DFT results

| compound | method | volume of the conventional unit cell (5 atoms) [Å³] |
|---|---|---|
| cubic lead titanium oxide | r2SCANh | 60.40 |